Calculated properties

With rev-vdW-DF2, we obtain for the lithium copper chloride LiCuCl3 (space group Cmc21) (remark: another spin order may be lower) a magnetic moment of 0.99 μB per formula unit.
Calculations on intermetallic La12Co6Ga (space group Im-3) with r2SCAN yield a total spin moment per formula unit of 0.72 μB.
With r2SCAN, we obtain for intermetallic MnRh6Cu (space group P4/mmm) a total spin moment per formula unit of 0.00 μB.
Calculations on Nb5As4 (space group I4/m) with r2SCAN yield a total magnetic moment per formula unit of 0.00 μB.
With optB88-vdW, we obtain for intermetallic MnFePd (space group I4mm) (remark: not the ground state) a total spin moment of 6.61 μB per formula unit.
Calculations on Mn3CAs (space group I4/mcm) with r2SCAN yield a total magnetic moment per formula unit of 1.92 μB.
Calculations on chromium nitride (space group I4/mmm) with MVS yield a magnetic moment per formula unit of 0.00 μB.
With r2SCAN, we obtain for Ti2GeO6 (space group P42/mnm) a magnetic moment of 0.00 μB per formula unit.
With r2SCAN+rVV10, we obtain for the thallium copper tantalum sulfide Tl3Cu3Ta2S8 (space group C2) a magnetic moment of 0.00 μB per formula unit.
With r2SCAN, we obtain for MgZr2CN2 (space group R3m) a net magnetic moment of 0.00 μB per formula unit.
Calculations on Ti2Co3Pt3 (space group Pmmm) with r2SCAN yield a total magnetization per formula unit of 2.69 μB.
Calculations on Mg4NiMn3O8 (space group C222) with r2SCAN+U (remark: the magnetic order is undecided) yield a net moment of 0.00 μB/formula unit.
Calculations on W2VTe4Se2 (space group P3m1) with MS-PBEl (remark: another spin order may be lower) yield a total magnetic moment of 1.06 μB/formula unit.
With RPBE, we obtain for the nickel chromium selenide NiCr2Se4 (space group Fd-3m) (remark: doubtful) a total spin moment per formula unit of 4.38 μB.
Calculations on the copper niobium oxide CuNbO3 (space group C2/m) with HSE06 yield a net magnetic moment of 0.00 μB per formula unit.
Calculations on the magnesium titanium carbide Mg2Ti2C (space group P-3m1) with r2SCAN yield a magnetic moment per formula unit of 0.00 μB.
Calculations on Mn2CoNi9 (space group P-3m1) with PBEsol+SOC (remark: another spin order may be lower) yield a total spin moment of 13.88 μB per formula unit.
With r2SCAN, we obtain for intermetallic FeRuGa (space group Cm) (remark: not the ground state) a total magnetization per formula unit of 2.82 μB.
With PBE, we obtain for intermetallic V2Ni2Pb (space group Pmc21) a total spin moment per formula unit of 0.00 μB.
With HSE06, we obtain for TiRuO4 (space group Cmmm) (remark: other calculations of this phase find no net moment) a magnetic moment of 2.00 μB per formula unit.
With r2SCAN+U, we obtain for CuCrTeO6 (space group P42nm) a net magnetic moment of 1.00 μB per formula unit.
With r2SCAN+rVV10, we obtain for intermetallic V4Fe5Al (space group P4/mmm) (remark: doubtful; other calculations of this phase find no net moment) a total magnetic moment of 2.60 μB per formula unit.
Calculations on the actinium bismuth antimonide Ac3Bi2Sb (space group P-3m1) with r2SCAN yield a magnetic moment per formula unit of 0.00 μB.
Calculations on the scandium zirconium nitride Sc6Zr2N7 (space group Fm-3m) with r2SCAN yield a magnetic moment of 0.00 μB per formula unit.
Calculations on Sr3CrNb2O9 (space group P-3m1) with r2SCAN+U yield a total magnetization per formula unit of 2.00 μB.
Calculations on intermetallic RbNa2 (space group P4/nmm) with vdW-DF3-opt2 yield a total spin moment of 0.00 μB per formula unit.
With r2SCAN, we obtain for intermetallic CaZn2 (space group Imma) a magnetic moment per formula unit of 0.00 μB.
With r2SCAN+rVV10, we obtain for Li2CaGe2Te4 (space group R-3m) a total spin moment per formula unit of 0.00 μB.
Calculations on the calcium bismuth oxide CaBiO3 (space group P21/c) with r2SCAN+rVV10 yield a magnetic moment of 0.00 μB/formula unit.
With BEEF-vdW, we obtain for TiRe2Si (space group Fm-3m) a total magnetic moment of 0.00 μB per formula unit.
With r2SCAN, we obtain for the calcium lanthanum copper oxide CaLaCu2O4 (space group I4/mmm) a total spin moment of 0.00 μB per formula unit.
With rev-vdW-DF2, we obtain for intermetallic Fe5Ru (space group Cmmm) (remark: another spin order may be lower) a net magnetic moment of 12.53 μB per formula unit.